Crystal	Symmetry	Method	Result
C$_{10}$H$_{14}$N$_8$NiO$_2$	C2/m, no. 12	r2SCAN+rVV10	hole effective mass along b 0.66 m0; m*$_h$,a 25 m0
Na$_3$Mn$_2$TaS$_6$	C2/m, no. 12	r2SCAN meta-GGA	m$_h$* (6° from a*) 0.78 m0; hole effective mass along b 1.0 m0; m* of holes at 6° from the c-axis 2.2 m0
Ca$_3$USc$_2$As$_6$	C2/m, no. 12	r2SCAN meta-GGA	m$_h$* (4° from a*) 1.4 m0; hole effective mass along b 1.8 m0; m* of holes at 4° from the c-axis 1.8 m0
Ag$_3$Sc(PO$_4$)$_2$	C2/m, no. 12	r2SCAN meta-GGA	m$_h$* (⊥ ab plane) 2.8 m0; hole effective mass along b 18 m0; m*$_h$,a 22 m0
Sr4BiI5	C2/m	r2SCAN+rVV10	hole effective mass along b 0.27 m0; m* of holes at 2° from the c-axis 3.2 m0; m$_h$* (2° from a*) 18 m0
Cs$_3$Hg$_2$Cl$_2$F$_5$	I4/mmm, no. 139	r2SCAN+rVV10	valence-band hole effective mass within the ab plane 1.8 m0
U(BH4)4	Cmcm	r2SCAN+rVV10	hole effective mass along b 20 m0; m*$_h$,a 25 m0
Li$_3$PaSn$_2$Se$_6$	C2/m, no. 12	r2SCAN meta-GGA	m$_h$ at 7° to [100] 0.25 m0; hole effective mass along b 0.70 m0; hole effective mass at 7° from the c* axis 1.9 m0